Computed values

According to r²SCAN, scheelite-type SrMoO4 (space group I41/a) has a total magnetic moment per atom of 0.00 μB/atom.

According to r²SCAN+U, orthorhombic HoMnO3 (temp. 300 K) has a phonon thermal conductivity (κ_ph) of 5.3 W m⁻¹ K⁻¹, a k_L (no isotope scattering) of 5.3 W m⁻¹ K⁻¹, a κ_L at 100 nm grain size of 3.8 W m⁻¹ K⁻¹, a lattice contribution to the thermal diffusivity of 1.8 mm²/s, a C_V of 2.91 MJ/(m³ K) and a mode-heat-capacity-weighted average anharmonic linewidth as a percentage of frequency of 2.0.

At the r²SCAN+rVV10 with HSE06 band edges level, a V_H center in C10H14Cu2I2N4Se2 (space group P21/c) (4e site (0.42, 0.17, 0.08)) (remark: further charges may be stable) shows a number of unpaired spins in charge state 0 of 1 and a number of unpaired spins in charge state -1 of 0.00.

According to derived from HSE06, and from the study of self-trapping (r²SCAN, with the carrier's self-interaction removed), with any spin-orbit correction, MgZnWO5 (space group C2/m) has a calculated band gap (including any spin-orbit correction) minus the self-trapped electron level depth of 2.70 eV.

According to HSE, a V_Cd center in Cd2SiAs4 (space group Pnma) (remark: further charges may be stable) has a (0/−) level relative to the valence band maximum of 0.02 eV, a (0/−) level's depth below the conduction band minimum of 0.75 eV, a (−/2−) level relative to the valence band maximum of 0.08 eV and a (−/2−) level's depth below the conduction band minimum of 0.69 eV.

At the r²SCAN+rVV10 with HSE06 band edges level, a K_Ba center in BaAg2GeSe4 (space group I222) (in the growth limit that most favours this defect) (remark: Its formation energy is below zero at every Fermi level, so either the crystal takes up this defect in bulk, or a competing phase that would limit it isn't listed) shows an energy of defect formation with the Fermi level at the gap centre of -0.86 eV.

According to r²SCAN, BiZn2VO6 (space group P-1) has a bismuth 6s occupation number per atom of 1.7, a bismuth 6s band centre (filled states only, valence band top at zero) of -7.74 eV, a bismuth 6p occupation number per atom of 1.3, a bismuth 6p band centre (filled states only, valence band top at zero) of -3.42 eV, a zinc 3d occupation number per atom of 9.9 and a zinc 3d band centre (filled states only, valence band top at zero) of -4.36 eV.

According to r²SCAN, Ti8CrBi2 (space group Immm) has a maximum spin moment within an atomic sphere of 1.06 μB.

According to r²SCAN+rVV10 with HSE06 band edges, the Zn(0001)/monolayer GaTe contact (remark: this method failed a lab check: a barrier's change between two contacts, against spectra) has a Schottky barrier height for electrons of 0.683 eV and a Schottky barrier height for holes of 1.439 eV.

According to r²SCAN, MnRhAs (space group Pnma) has a ΔE_f of -0.51 eV/atom.

At the r²SCAN + spin-orbit coupling level, 2H-WSe2 shows a valence-band spin splitting of 0.00 meV, a linear spin-splitting coefficient for holes of 0.00 eV Å, a spin-splitting energy ΔE (CB) of 0.00 meV and a linear spin-splitting coefficient of the conduction band of 0.00 eV Å.

According to r²SCAN, Y8GaGe5 (space group I-4) has a spectral reflectance R(λ) at 450 nm of 38 %, a spectral reflectance R(λ) at 550 nm of 45 %, a spectral reflectance R(λ) at 633 nm of 46 % and a spectral reflectance R(λ) at 650 nm of 47 %.